Calculated properties

dihafnium sulfide in P63/mmc, no. 194 was studied in r2SCAN, where its unit-cell volume equals 116.3 Å³ and its number of atoms in the cell equals 6.

Au1 Cu3 Pt2 in P4/mmm, no. 123 was studied in r2SCAN, where its unit-cell volume (6 atoms) equals 82.74 Å³.

Pt2 Se6 Sn1 in P-3m1, no. 164 was studied in PBE+D3(BJ), where its unit cell volume (Z = 1) equals 194.7 Å³.

Ba1 O3 Sb1 in R-3, no. 148 was studied in r2SCAN, where its volume of the unit cell (hexagonal axes) equals 456.3 Å³, its number of formula units Z equals 6 and its volume per atom equals 15.21 Å³.

Within r2SCAN+rVV10, Ag1 Cl1 Cs1 I1 in Cmc21, no. 36 is found to have a unit cell volume (16 atoms) of 549.8 Å³.

Within PBE, Al3 Pd2 U1 in P6/mmm, no. 191 is found to have a volume of the conventional unit cell (6 atoms) of 106.3 Å³.

Ag2 Al3 In1 in Fmm2, no. 42 was studied in PBEsol, where its cell volume equals 439.9 Å³, its number of formula units Z equals 4 and its volume per atom equals 18.33 Å³.

Hg1 Se1 Te1 Zn1 in R3m, no. 160 was studied in PBE, where its unit cell volume (hexagonal axes) equals 359.6 Å³, its number of formula units Z equals 3 and its volume per atom equals 29.96 Å³.

La3 S8 Tl3 U1 in R-3m, no. 166 was studied in r2SCAN+rVV10, where its unit cell volume (hexagonal axes) equals 1360 Å³ and its number of formula units Z equals 3.

Ac1 Cu7 In6 O14 in R-3, no. 148 was studied in HSE06, where its volume of the conventional unit cell (hexagonal axes, Z = 3) equals 1215 Å³.

Within r2SCAN+D3(BJ), CdI2-type VI2 in P-3m1 is found to have a unit cell volume of 96.89 Å³, a number of atoms in the cell of 3 and a volume per atom of 32.30 Å³.

Within r2SCAN, MgSn4 in I4/mmm is found to have a unit cell volume (10 atoms) of 292.8 Å³.

Within r2SCAN, Nb7As4 in C2/m is found to have a unit-cell volume (44 atoms) of 750.2 Å³.

Nb1 O4 Ti1 in Cmmm, no. 65 was studied in CHGNet 0.3.0 (machine-learned potential), where its cell volume V equals 138.0 Å³ and its number of atoms in the cell equals 12.

Co3Ir4Sb in P4/mmm was studied in r2SCAN, where its unit cell volume equals 110.2 Å³, its number of formula units Z equals 1 and its volume per atom equals 13.77 Å³.

Within PBEsol, Cr1 Nb2 Ru3 in R-3m, no. 166 is found to have a cell volume (hexagonal axes) of 264.1 Å³ and a number of formula units Z of 3.

Ba1 O6 Pa2 in P4/mmm, no. 123 was studied in r2SCAN, where its unit cell volume equals 163.6 Å³ and its number of formula units Z equals 1.

Within PET-OMat-S (machine-learned potential), Ba2 Pd1 S1 in P4/mmm, no. 123 is found to have a unit-cell volume of 137.4 Å³ and a number of formula units Z of 1.

TaMoS4 in P-6m2 was studied in LDA, where its volume of the conventional unit cell equals 104.4 Å³ and its number of formula units Z equals 1.

Within PET-OMAD-S (machine-learned potential), Hf1 N3 Ti1 Zr1 in P-3m1, no. 164 is found to have a conventional cell volume (12 atoms) of 130.1 Å³ and a volume per atom of 10.84 Å³.

Within r2SCAN, Co1 O6 Ru1 Sr2 in C2/m, no. 12 is found to have a unit cell volume (Z = 4) of 490.0 Å³.

Al1 Ca2 Cr1 F10 in P-1, no. 2 was studied in MACE-MPA-0 (machine-learned potential), where its conventional cell volume (Z = 1) equals 199.7 Å³ and its volume per atom equals 14.26 Å³.

Within PBEsol, Al7 Mg1 in P-6m2, no. 187 is found to have a volume of the unit cell (8 atoms) of 135.0 Å³.

Ge3 Pd3 Ti2 W1 in Amm2, no. 38 was studied in r2SCAN+SOC, where its unit cell volume equals 276.9 Å³ and its number of atoms in the cell equals 18.